First-principles data

Crystal & Space group & Theory & Minimum optical mode frequency at Γ from a machine-learning force field (MLFF, imaginary modes negative) [cm⁻¹] & Highest Γ-point phonon frequency without LO-TO splitting (machine-learning potential) [cm⁻¹] & Lowest cell-doubling zone-boundary phonon frequency (MLIP, imaginary modes shown as negative) [cm⁻¹] & MLIP minimum phonon frequency ω$_{min}$ (negative if imaginary, otherwise 0) [cm⁻¹] & Upper limit of the phonon spectrum predicted by an ML potential [cm⁻¹] & Average phonon frequency from a machine-learning interatomic potential [cm⁻¹] \\
\hline
Ca2(O2)F2 & P63/mmc & a learned potential, harmonic, on a structure that the potential relaxed and DFT didn't & 97 & 924 & 53 & 0 & 924 & 283 \\
Sr(SH)I & #62 & a learned potential, harmonic, on a structure that the potential relaxed and DFT didn't & 32 & 2697 & 18 & 0 & 2697 & 368 \\
La$_{2}$Mg$_{2}$Te$_{5}$ & #115 & PET-MAD, harmonic, on a structure that the potential relaxed and DFT didn't & 5 & 297 & 2 & 0 & 297 & 122 \\
AgTe$_{5}$ & #63 & a learned potential, harmonic, on a structure that the potential relaxed and DFT didn't & 21 & 123 & 13 & 0 & 135 & 81 \\